Simulation summary

1. non-crystalline Se54.5As24Ge21.5: HSE06 (remark: a learned potential made the glass) calculated electronic gap not counting tail states 2.18 eV